Within DFT-r2SCAN, NaHP$_2$O$_6$ (C2/c) is found to have an E_above_hull of 35 meV/atom, an atomisation energy per atom of 4.84 eV atom⁻¹ and a ρ of 2.24 g/cm3.
BaCuNiF$_7$ (C2) was studied in r2SCAN+U, where its E_above_hull equals 0.0 meV/atom and its ρ equals 5.12 g/cm3.
RbTlHg2F8 (P2/m) was studied in DFT-r2SCAN, where its E_above_hull equals 45 meV/atom, its atomisation energy per atom equals 2.86 eV atom⁻¹, its ρ equals 7.06 g/cm3 and its formation enthalpy with spin-orbit coupling equals -1.943 eV atom⁻¹.
Cs$_2$Sr$_2$NpS$_6$ (C2/m) was studied in r2SCAN+rVV10, where its E_above_hull equals 81 meV/atom, its atomisation energy per atom equals 4.40 eV atom⁻¹, its ρ equals 3.96 g/cm3 and its formation enthalpy with spin-orbit coupling equals -1.796 eV atom⁻¹.
Within r2SCAN+rVV10, trigonal LiTlReBr6 (P-31c, No. 163) is found to have an E_above_hull of 60 meV/atom, an atomisation energy per atom of 3.13 eV atom⁻¹, a ρ of 5.23 g/cm3 and a formation enthalpy with spin-orbit coupling of -0.785 eV atom⁻¹.
Within DFT-r2SCAN, CuCrHfS$_4$ (P2/m) is found to have an E_above_hull of 81 meV/atom, an atomisation energy per atom of 4.82 eV atom⁻¹, a ρ of 5.53 g/cm3 and a formation enthalpy with spin-orbit coupling of -1.171 eV atom⁻¹.
akatoreite (Mn$_9$Al$_2$Si$_8$O$_{24}$(OH)$_8$) was studied in r2SCAN+U, where its E_above_hull equals 0.0 meV/atom and its ρ equals 3.49 g/cm3. As measured, Mn9Al2Si8O24(OH)8 (P-1) has a density of 3.48 g/cm³ (akatoreite, single crystal).
Ba$_2$PrRuO$_6$ (C2/m) was studied in DFT-r2SCAN (remark: 4f levels left out), where its E_above_hull equals 0.0 meV/atom, its ρ equals 6.53 g/cm3 and its total magnetic moment μ$_{tot}$ excluding 4f electrons equals 0.00 μB per formula unit.
Within r2SCAN+U, RbGdNiO$_3$ (Cmcm) is found to have an E_above_hull of 146 meV/atom and a ρ of 5.56 g/cm3.
Within r2SCAN+rVV10, TlInGa$_2$I$_8$ (I$\bar{4}$m2) is found to have an E_above_hull of 49 meV/atom, an atomisation energy per atom of 2.45 eV atom⁻¹, a ρ of 4.60 g/cm3 and a formation enthalpy with spin-orbit coupling of -0.530 eV atom⁻¹.
Within r2SCAN+rVV10, PuHCl6 (C2/c) is found to have an E_above_hull of 112 meV/atom, an atomisation energy per atom of 3.16 eV atom⁻¹, a ρ of 3.39 g/cm3 and a formation enthalpy with spin-orbit coupling of -1.452 eV atom⁻¹.
Within DFT-r2SCAN, BaSrTcO4 (I4mm) is found to have an E_above_hull of 13 meV/atom, an atomisation energy per atom of 5.65 eV atom⁻¹ and a ρ of 6.22 g/cm3.
Within r2SCAN+rVV10, Na$_2$PtTe$_2$ (Cmc2$_1$) is found to have an E_above_hull of 24 meV/atom, an atomisation energy per atom of 3.46 eV atom⁻¹, a ρ of 6.16 g/cm3 and a formation enthalpy with spin-orbit coupling of -0.760 eV atom⁻¹.
Within DFT-r2SCAN, GdZn3As3 (P63/mmc) is found to have an E_above_hull of 0.0 meV/atom, an atomisation energy per atom of 3.11 eV atom⁻¹ and a ρ of 6.38 g/cm3.
Ba3Ag2Te4 (C2/m) was studied in r2SCAN+rVV10, where its E_above_hull equals 32 meV/atom, its atomisation energy per atom equals 3.98 eV atom⁻¹, its ρ equals 6.09 g/cm3 and its formation enthalpy with spin-orbit coupling equals -1.410 eV atom⁻¹.
BiAuS$_2$ (P1) was studied in r2SCAN+rVV10, where its E_above_hull equals 83 meV/atom, its atomisation energy per atom equals 3.35 eV atom⁻¹, its ρ equals 7.88 g/cm3 and its formation enthalpy with spin-orbit coupling equals -0.150 eV atom⁻¹.